Within r²SCAN, orthorhombic WVGe2Si2 (space group Amm2, No. 38) is found to have a volume of the conventional unit cell of 166.8 Å³, a number of formula units Z of 2 and a volume per atom of 13.90 Å³.
monoclinic AgPtIn3 (space group P2/m, No. 10) was studied in r²SCAN, where its unit cell volume equals 211.7 Å³ and its number of formula units Z equals 2.
orthorhombic C3Si7 (space group Imm2, No. 44) was studied in r²SCAN, where its unit cell volume (20 atoms) equals 286.3 Å³.
Within WC, cubic lithium antimonide (space group Pm-3n, No. 223) is found to have a volume of the unit cell of 142.6 Å³, a number of atoms in the cell of 8 and a volume per atom of 17.83 Å³.
Within PBEsol, rhombohedral Zr3C (space group R-3c, No. 167) is found to have a conventional cell volume (hexagonal axes, 24 atoms) of 441.7 Å³.
orthorhombic Ta3TiRu2Rh2Co4Al4 (space group Fmm2, No. 42) was studied in PBEsol, where its unit-cell volume equals 866.0 Å³, its number of formula units Z equals 4 and its volume per atom equals 13.53 Å³.
Within SevenNet-l3i5 (machine-learned potential), orthorhombic SrMgSn (space group Pnma, No. 62) is found to have a unit cell volume (12 atoms) of 361.5 Å³ and a volume per atom of 30.13 Å³.
trigonal SnSi3O8 (space group P3m1, No. 156) was studied in MACE-MPA-0+D3(BJ) (machine-learned potential), where its volume of the conventional unit cell equals 235.5 Å³ and its number of formula units Z equals 1.
hexagonal Hf3Ni2Rh3B (space group P-62m, No. 189) was studied in r²SCAN, where its volume of the conventional unit cell equals 127.1 Å³, its number of formula units Z equals 1 and its volume per atom equals 14.12 Å³.
Within HSE06+D3(BJ), SiP (space group R3m) is found to have a volume of the conventional unit cell (hexagonal axes) of 230.5 Å³ and a number of formula units Z of 6.
orthorhombic CoNiCuAl3 (space group Cmcm, No. 63) was studied in SevenNet-0 (machine-learned potential) (remark: doubtful: it relaxed to a cell whose proportions differ from the given one's by over 8%), where its unit cell volume (Z = 4) equals 298.5 Å³.
Within HSE06, rhombohedral ScYAsSb (space group R3m, No. 160) is found to have a unit cell volume (hexagonal axes, 12 atoms) of 297.9 Å³.
rhombohedral NaFeO3 (space group R-3, No. 148) was studied in PBEsol, where its unit-cell volume (hexagonal axes) equals 329.0 Å³ and its number of formula units Z equals 6.
tetragonal Y3RhZn2 (space group P4/mmm, No. 123) was studied in vdW-DF3-opt1, where its cell volume V equals 125.9 Å³ and its number of atoms in the cell equals 6.
Within PET-MAD-S 1.6 (machine-learned potential), In2BiSbTe4 (space group C2/m) is found to have a unit cell volume (16 atoms) of 530.7 Å³.
Within PBE, delta-TaN (space group Fm-3m) is found to have a unit cell volume (8 atoms) of 86.38 Å³.